First-principles data

tetragonal Si3 Tc5 in I4/mcm
functional: DFT (r2SCAN)
root-mean-square band velocity at E_F: 2.32 10⁵ m/s

tetragonal Nb1 Si1 Zr2 in I-4
functional: DFT (r2SCAN)
root-mean-square band velocity at E_F: 1.55 10⁵ m/s

1T-niobium(IV) telluride
functional: DFT (r2SCAN)
root-mean-square band velocity at E_F: 4.68 10⁵ m/s
average plasma frequency parallel to the layers calculated with r2SCAN: 4.24 eV

trigonal S1 Se1 Ta1 in P3m1
functional: DFT (r2SCAN)
root-mean-square band velocity at E_F: 5.62 10⁵ m/s
average plasma frequency parallel to the layers calculated with r2SCAN: 5.43 eV

rhombohedral Cd1 Cs1 In6 in R-3m
functional: DFT (r2SCAN)
root-mean-square band velocity at E_F: 4.52 10⁵ m/s
plasma frequency anisotropy ω_p,mid/ω_p,min: 1.0

orthorhombic Ge4 Ir2 Pa1 Y1 in Immm
functional: DFT (r2SCAN)
root-mean-square band velocity at E_F: 3.04 10⁵ m/s

Fe2P-type dinickel phosphide
functional: DFT (r2SCAN)
root-mean-square band velocity at E_F: 3.01 10⁵ m/s

cubic P1 Pt1 Sr1 in P213
functional: DFT (r2SCAN)
root-mean-square band velocity at E_F: 2.67 10⁵ m/s

1T-platinum ditelluride
functional: DFT (r2SCAN)
root-mean-square band velocity at E_F: 6.70 10⁵ m/s
average plasma frequency parallel to the layers calculated with r2SCAN: 4.57 eV

rhombohedral Al4 C6 Zr3 in R-3m
functional: DFT (r2SCAN)
root-mean-square band velocity at E_F: 4.48 10⁵ m/s

rhombohedral H3 Hf5 in R-3m
functional: DFT (r2SCAN)
root-mean-square band velocity at E_F: 3.84 10⁵ m/s
plasma frequency anisotropy ω_p,mid/ω_p,min: 4.0

orthorhombic Ge3 Lu3 Y2 in Amm2
functional: DFT (r2SCAN)
root-mean-square band velocity at E_F: 2.66 10⁵ m/s

tetragonal Mg2 Ru1 Y2 in I4/mmm
functional: DFT (r2SCAN)
root-mean-square band velocity at E_F: 6.21 10⁵ m/s
plasma frequency anisotropy ω_p,mid/ω_p,min: 1.0

L12 TiCo3 in Pm-3m
functional: DFT (r2SCAN)
root-mean-square band velocity at E_F: 3.39 10⁵ m/s
majority-spin plasma frequency squared minus minority-spin plasma frequency squared: -11.6 eV²

hexagonal Hf1 K1 Se2 in P63/mmc
functional: DFT (r2SCAN)
root-mean-square band velocity at E_F: 5.79 10⁵ m/s
plasma frequency anisotropy ω_p,mid/ω_p,min: 3.6

Ti2AlC MAX phase
functional: DFT (r2SCAN)
root-mean-square band velocity at E_F: 5.18 10⁵ m/s
plasma frequency anisotropy ω_p,mid/ω_p,min: 2.0

rhombohedral Co3 Nb3 Ni17 P6 in R3m
functional: DFT (r2SCAN)
root-mean-square band velocity at E_F: 1.19 10⁵ m/s

monoclinic Ni16 P6 Ru4 Ti3 in Cm
functional: DFT (r2SCAN)
root-mean-square band velocity at E_F: 1.00 10⁵ m/s

Y9Ir7 in R-3
functional: DFT (r2SCAN)
root-mean-square band velocity at E_F: 3.87 10⁵ m/s

orthorhombic B4 Mo2 V1 in Immm
functional: DFT (r2SCAN)
root-mean-square band velocity at E_F: 5.64 10⁵ m/s

rhombohedral B1 Ir3 Ru1 in R3m
functional: DFT (r2SCAN)
root-mean-square band velocity at E_F: 5.44 10⁵ m/s

MoAlB4 in P6/mmm
functional: DFT (r2SCAN)
root-mean-square band velocity at E_F: 5.41 10⁵ m/s

TaNb2InC2 in P63/mmc
functional: DFT (r2SCAN)
root-mean-square band velocity at E_F: 3.41 10⁵ m/s

orthorhombic Pt4 Y5 in Pnma
functional: DFT (r2SCAN)
root-mean-square band velocity at E_F: 2.13 10⁵ m/s

tetragonal As4 Cd4 K3 in I4/mmm
functional: DFT (r2SCAN)
root-mean-square band velocity at E_F: 3.22 10⁵ m/s
plasma frequency anisotropy ω_p,mid/ω_p,min: 3.4

tetragonal Ca1 Ge2 Ni2 in I4/mmm
functional: DFT (r2SCAN)
root-mean-square band velocity at E_F: 5.44 10⁵ m/s

Tc2FeGe in Fm-3m
functional: DFT (r2SCAN)
root-mean-square band velocity at E_F: 4.02 10⁵ m/s

Sc2FeH2 in I4/mmm
functional: DFT (r2SCAN)
root-mean-square band velocity at E_F: 2.80 10⁵ m/s